First-principles data

* NaHfF5 (sodium hafnium fluoride) [R-3]: DFT-r2SCAN net magnetization 0.0 Bohr magnetons per atom
* Ga5Te8 (gallium telluride) [P-42m]: DFT-r2SCAN net magnetization 0.0 Bohr magnetons per atom
* Cs2Te2O5 [Amm2]: DFT-r2SCAN net magnetization 0.0 Bohr magnetons per atom
* Li2SnGeF6 [R3m]: DFT-r2SCAN net magnetization 0.0 Bohr magnetons per atom